{"compound": "Co2O6Re", "space_group": "#136", "method": "r2SCAN", "maximum local magnetic moment [μB]": 0.41, "magnetisation μ_0M [T]": 0.00, "energy by which FM order is favored over the best competing order [meV per magnetic atom]": -2}
{"compound": "Fe2ScSi2", "space_group": "#139", "method": "PBE", "maximum local magnetic moment [μB]": 0.77, "magnetisation μ_0M [T]": 0.00, "absolute DOS spin polarization at E_F [%]": 0.0, "energy by which FM order is favored over the best competing order [meV per magnetic atom]": -9}
{"compound": "Al3Fe2Li", "space_group": "#47", "method": "r2SCAN", "maximum local magnetic moment [μB]": 1.99, "magnetisation μ_0M [T]": 0.00, "absolute DOS spin polarization at E_F [%]": 0.0, "energy by which FM order is favored over the best competing order [meV per magnetic atom]": -44.9}
{"compound": "ClO4PV", "space_group": "#15", "method": "r2SCAN+U", "maximum local magnetic moment [μB]": 0.80, "magnetisation μ_0M [T]": 0.00, "energy by which FM order is favored over the best competing order [meV per magnetic atom]": -4}
{"compound": "AsKMn4Se3", "space_group": "#6", "method": "HSE06", "maximum local magnetic moment [μB]": 4.38, "magnetisation μ_0M [T]": 0.00, "energy by which FM order is favored over the best competing order [meV per magnetic atom]": -171}
{"compound": "F6ThV", "space_group": "#225", "method": "r2SCAN+U", "remark": "the magnetic order is undecided", "maximum local magnetic moment [μB]": 2.28, "magnetisation μ_0M [T]": 0.00, "energy by which FM order is favored over the best competing order [meV per magnetic atom]": 0.0}
{"compound": "LiCr2AsO6", "space_group": "R3", "method": "r2SCAN+U", "maximum local magnetic moment [μB]": 2.40, "magnetisation μ_0M [T]": 0.00, "energy by which FM order is favored over the best competing order [meV per magnetic atom]": -30}
{"compound": "Ba2GdNiO6", "space_group": "#225", "method": "r2SCAN+U", "maximum local magnetic moment [μB]": 6.80, "magnetisation μ_0M [T]": 0.08, "absolute DOS spin polarization at E_F [%]": 100, "energy by which FM order is favored over the best competing order [meV per magnetic atom]": -13}
{"compound": "U2ON2", "space_group": "P3m1", "method": "r2SCAN", "maximum local magnetic moment [μB]": 1.61, "magnetisation μ_0M [T]": 0.66, "absolute DOS spin polarization at E_F [%]": 100, "energy by which FM order is favored over the best competing order [meV per magnetic atom]": 39}
{"compound": "AgCrF5", "space_group": "#15", "method": "r2SCAN+U", "maximum local magnetic moment [μB]": 2.42, "magnetisation μ_0M [T]": 0.50}
{"compound": "K2HgPdF6", "space_group": "Fm-3m", "method": "r2SCAN", "maximum local magnetic moment [μB]": 1.31, "magnetisation μ_0M [T]": 0.00, "energy by which FM order is favored over the best competing order [meV per magnetic atom]": -68}
{"compound": "Ca2FeN2", "space_group": "Ibam", "method": "r2SCAN", "maximum local magnetic moment [μB]": 3.07, "magnetisation μ_0M [T]": 0.00, "energy by which FM order is favored over the best competing order [meV per magnetic atom]": -7}
{"compound": "CsMnS2", "space_group": "#2", "method": "r2SCAN", "maximum local magnetic moment [μB]": 3.37, "magnetisation μ_0M [T]": 0.00}
{"compound": "Cr4Cu3MnO12", "space_group": "#204", "method": "r2SCAN", "maximum local magnetic moment [μB]": 4.51, "magnetisation μ_0M [T]": 0.00, "absolute DOS spin polarization at E_F [%]": 0.0, "energy by which FM order is favored over the best competing order [meV per magnetic atom]": -60}
{"compound": "patronite VS4", "space_group": "C2/c", "method": "r2SCAN", "maximum local magnetic moment [μB]": 0.97, "magnetisation μ_0M [T]": 0.00, "energy by which FM order is favored over the best competing order [meV per magnetic atom]": -123}
{"compound": "K3FeO4", "space_group": "P21/m", "method": "r2SCAN", "maximum local magnetic moment [μB]": 2.07, "magnetisation μ_0M [T]": 0.00, "energy by which FM order is favored over the best competing order [meV per magnetic atom]": -1}
{"compound": "GaMo2NbSc", "space_group": "#129", "method": "r2SCAN", "remark": "the magnetic order is undecided", "maximum local magnetic moment [μB]": 0.41, "magnetisation μ_0M [T]": 0.00, "absolute DOS spin polarization at E_F [%]": 0.0, "energy by which FM order is favored over the best competing order [meV per magnetic atom]": -1}
{"compound": "CrMgMoO4", "space_group": "#74", "method": "r2SCAN+U", "maximum local magnetic moment [μB]": 2.46, "magnetisation μ_0M [T]": 0.00, "energy by which FM order is favored over the best competing order [meV per magnetic atom]": -126}
{"compound": "Fe4NiO8Zn", "space_group": "#160", "experiment": "Fe4NiO8Zn (Fd-3m): saturation magnetisation 0.37 T (Ferroxcube ferrite, nominal composition)", "method": "r2SCAN", "maximum local magnetic moment [μB]": 3.87, "magnetisation μ_0M [T]": 0.95, "energy by which FM order is favored over the best competing order [meV per magnetic atom]": -183}
{"compound": "B4Fe4LaY", "space_group": "#123", "method": "PBE", "maximum local magnetic moment [μB]": 0.70, "magnetisation μ_0M [T]": 0.00, "absolute DOS spin polarization at E_F [%]": 0.0, "energy by which FM order is favored over the best competing order [meV per magnetic atom]": -5}
{"compound": "CoCu3Ge4O12", "space_group": "#204", "method": "r2SCAN", "maximum local magnetic moment [μB]": 2.68, "magnetisation μ_0M [T]": 0.38, "energy by which FM order is favored over the best competing order [meV per magnetic atom]": 2}
{"compound": "ZrMnAl", "space_group": "Imma", "method": "r2SCAN", "maximum local magnetic moment [μB]": 3.42, "magnetisation μ_0M [T]": 0.53, "absolute DOS spin polarization at E_F [%]": 25, "energy by which FM order is favored over the best competing order [meV per magnetic atom]": 4}
{"compound": "O4UY", "space_group": "#70", "method": "PBE", "maximum local magnetic moment [μB]": 0.87, "magnetisation μ_0M [T]": 0.15, "energy by which FM order is favored over the best competing order [meV per magnetic atom]": 8}
{"compound": "cubic perovskite CaCoH3", "method": "PBE", "maximum local magnetic moment [μB]": 1.10, "magnetisation μ_0M [T]": 0.00, "energy by which FM order is favored over the best competing order [meV per magnetic atom]": -103}
{"compound": "CrI6LiRb2", "space_group": "#164", "method": "r2SCAN+rVV10", "maximum local magnetic moment [μB]": 3.08, "magnetisation μ_0M [T]": 0.00, "energy by which FM order is favored over the best competing order [meV per magnetic atom]": -5}
{"compound": "Al3Co3Cr2O12", "space_group": "#148", "method": "r2SCAN+U", "maximum local magnetic moment [μB]": 2.40, "magnetisation μ_0M [T]": 0.00, "energy by which FM order is favored over the best competing order [meV per magnetic atom]": -22}
{"compound": "Li4CrCl6F", "space_group": "F-43m", "method": "r2SCAN+U", "maximum local magnetic moment [μB]": 2.75, "magnetisation μ_0M [T]": 0.00, "energy by which FM order is favored over the best competing order [meV per magnetic atom]": -1}
{"compound": "AsMnNTh", "space_group": "#129", "method": "r2SCAN+rVV10", "maximum local magnetic moment [μB]": 3.86, "magnetisation μ_0M [T]": 0.00, "energy by which FM order is favored over the best competing order [meV per magnetic atom]": -480}
{"compound": "As2OsTi6", "space_group": "#189", "method": "r2SCAN", "maximum local magnetic moment [μB]": 0.28, "magnetisation μ_0M [T]": 0.14, "absolute DOS spin polarization at E_F [%]": 20, "energy by which FM order is favored over the best competing order [meV per magnetic atom]": 0.6}
{"compound": "As2CrMn", "space_group": "#31", "method": "PBE", "maximum local magnetic moment [μB]": 2.18, "magnetisation μ_0M [T]": 0.78, "absolute DOS spin polarization at E_F [%]": 48, "energy by which FM order is favored over the best competing order [meV per magnetic atom]": 25}
{"compound": "CsCr2F6", "space_group": "C2/m", "method": "PBE+U", "maximum local magnetic moment [μB]": 3.12, "magnetisation μ_0M [T]": 0.53, "energy by which FM order is favored over the best competing order [meV per magnetic atom]": 2}
{"compound": "Br6CuHgRb2", "space_group": "#2", "method": "r2SCAN+rVV10", "maximum local magnetic moment [μB]": 0.50, "magnetisation μ_0M [T]": 0.00, "energy by which FM order is favored over the best competing order [meV per magnetic atom]": -5}